r²SCAN+D3(BJ) predicts that BSeF [R3m] has a cell volume V (hexagonal axes, Z = 3) of 141.8 Å³.

r²SCAN+rVV10 gives Ba2PdP [P21/m] a cell volume V (Z = 2) of 238.9 Å³.

GAM predicts that Ga2SeTe2 [Cc] has a unit cell volume (Z = 4) of 665.5 Å³ and a volume per atom of 33.27 Å³.

r2SCAN meta-GGA gives Pd3Ge [Pmmn] a cell volume of 118.4 Å³ and a number of formula units Z of 2.

MACE-MPA-0 (machine-learned potential) gives Y3Ir3Sn [Cmcm] a unit-cell volume (28 atoms) of 616.8 Å³ and a volume per atom of 22.03 Å³.

TM gives Sc4S [Cmce] a unit cell volume (Z = 4) of 455.0 Å³.

r2SCAN meta-GGA gives Sr4Ni3O10 [I4/mmm] a volume of the unit cell (Z = 2) of 397.1 Å³ and a volume per atom of 11.68 Å³.

r²SCAN+U gives Ag3PuF8 [C2/m] a unit-cell volume of 344.9 Å³ and a number of atoms in the cell of 24.

r²SCAN+D3(BJ) predicts that cubic perovskite caesium calcium fluoride [Pm-3m] has a volume of the unit cell of 91.66 Å³ and a number of formula units Z of 1.

DFT-LDA gives ScPd2Ag [P4/mmm] a cell volume (4 atoms) of 61.40 Å³ and a volume per atom of 15.35 Å³.

r2SCAN meta-GGA gives Sc2Co3Si5 [C2/c] a volume of the conventional unit cell of 542.0 Å³ and a number of formula units Z of 4.

r²SCAN+U predicts that Ba3NiO5 [I4/mcm] has a unit cell volume (36 atoms) of 611.6 Å³.

MACE-MPA-0 (machine-learned potential) gives In2PAs [F-43m] a unit cell volume of 1798 Å³ and a number of atoms in the cell of 64.

r²SCAN+rVV10 predicts that C10H8N4O3S [P21] has a volume of the conventional unit cell of 524.2 Å³, a number of formula units Z of 2 and a volume per atom of 10.08 Å³.

r2SCAN meta-GGA predicts that sodium hexafluorobismuthate [R-3] has a unit cell volume (hexagonal axes) of 375.4 Å³, a number of atoms in the cell of 24 and a volume per atom of 15.64 Å³.

r²SCAN+rVV10 gives SrGa2As2 [R-3m] a unit-cell volume (hexagonal axes) of 361.6 Å³ and a number of atoms in the cell of 15.